Calculated properties

Crystal; Space group; Case; Method; 50% thermal conductivity accumulation frequency [1/cm]; 90% thermal conductivity accumulation frequency [1/cm]
GaAl3O6; P-1; at 600 K; r2SCAN meta-GGA; 95; 335